Q: What does r2SCAN with spin–orbit coupling give for CuAuIn2Se4 in #121 (remark: The undoped crystal's own electrons and holes change the coefficient by 10 μV/K or more up to 10¹⁹ per cm³ at 300 K, up to 10²⁰ at 600 K and up to 10²⁰ at 900 K, and the second set's often at heavier doping and lower temperature too. Those values, of which some even have their sign reversed, hang on the gap, and on giving electrons and holes the same relaxation time. r2SCAN usually makes a gap too narrow. HSE06 gives these bands a gap of 0.22 eV)?
A: The undoped Seebeck coefficient (300 K) is -42 μV/K, the undoped Seebeck coefficient (600 K) is -29 μV/K and the undoped Seebeck coefficient (900 K) is -26 μV/K.

Task: estimate the r2SCAN with spin–orbit coupling result for SrZnPF in #129 (remark: The undoped crystal's own electrons and holes change the coefficient by 10 μV/K or more up to 10¹⁸ per cm³ at 900 K, and the second set's often at heavier doping and lower temperature too. Those values hang on the gap, and on giving electrons and holes the same relaxation time. r2SCAN usually makes a gap too narrow. HSE06 gives these bands a gap of 1.69 eV).
Answer: undoped Seebeck coefficient (600 K) -340 μV/K and undoped Seebeck coefficient (900 K) -195 μV/K

Task: estimate the HSE06 with spin–orbit coupling result for SrTeSe2 in #6.
Answer: undoped Seebeck coefficient (600 K) -256 μV/K and undoped Seebeck coefficient (900 K) -224 μV/K

Task: estimate the HSE06 with spin–orbit coupling result for Sr3SnSe4 in #123.
Answer: undoped Seebeck coefficient (a, 600 K) 25 μV/K and undoped Seebeck coefficient (a, 900 K) 10 μV/K

Task: estimate the HSE06 result for TbH3 in #165.
Answer: undoped Seebeck coefficient (300 K) 60 μV/K, undoped Seebeck coefficient (600 K) 37 μV/K and undoped Seebeck coefficient (900 K) 29 μV/K

Q: What does HSE06 with spin–orbit coupling give for ReTe2 in #2?
A: The undoped Seebeck coefficient (600 K) is 261 μV/K and the undoped Seebeck coefficient (900 K) is 210 μV/K.

Task: estimate the r2SCAN with spin–orbit coupling result for YCuSnSe2S in #63.
Answer: undoped Seebeck coefficient (a, 900 K) -336 μV/K, undoped Seebeck coefficient (b, 900 K) -256 μV/K and undoped Seebeck coefficient (c, 900 K) -418 μV/K

Q: What does r2SCAN with spin–orbit coupling give for Ge2Sb2Se5 in #164 (remark: The undoped crystal's own electrons and holes change the coefficient by 10 μV/K or more up to 10²⁰ per cm³ at 300 K, up to 10²⁰ at 600 K and up to 10²⁰ at 900 K, and the second set's often at heavier doping and lower temperature too. Those values, of which some even have their sign reversed, hang on the overlap, and on giving electrons and holes the same relaxation time. r2SCAN can close a real gap. HSE06 gives these bands no gap)?
A: The undoped Seebeck coefficient (a, 300 K) is 18 μV/K, the undoped Seebeck coefficient (a, 900 K) is -25 μV/K, the undoped Seebeck coefficient (c, 300 K) is -58 μV/K, the undoped Seebeck coefficient (c, 600 K) is -60 μV/K and the undoped Seebeck coefficient (c, 900 K) is -42 μV/K.